Computed values

PET-OMat-S (machine-learned potential) predicts that Cl6 Ge1 Sc1 Tl1 (P312) has a conventional cell volume (9 atoms) of 282.9 Å³.
DFT-r2SCAN predicts that K5Tl(CN2)3 (P1) has a volume of the conventional unit cell of 274.8 Å³ and a number of atoms in the cell of 15.
MACE-MPA-0 (machine-learned potential) predicts that fcc Li has a unit cell volume (4 atoms) of 79.98 Å³.
PET-OMat-S (machine-learned potential) gives Bi1 Ge1 Sb1 Se4 (I-4m2) a cell volume V (Z = 2) of 384.1 Å³.